r2SCAN+rVV10 gives C24H12Cl4FeO10S8 (C2/m, #12) a saturation magnetic polarisation Js of 0.065 T and a spin polarization P at the Fermi energy of -68 %.
r2SCAN+rVV10 gives thallium silver tantalum sulfide (Tl2AgTaS4) (P21/c, #14) an enthalpy of formation of -0.72 eV per atom.
HSE06 gives chalcostibite copper antimony disulfide ((001) plane strained biaxially by -0.8%) a frequency of the lowest Γ-point optical mode (negative values denote imaginary frequencies) of 33.62 cm-1.
PET-OMat-S+D3(BJ) (machine-learned potential) gives Zr2Br3ClI4 (P1) an enthalpy of formation of -1.52 eV per atom.